{"compound": "Pb2Sn2MgS5", "space_group": "R3m", "system": "at 6 GPa", "method": "r2SCAN", "volume [Å³/atom]": 22}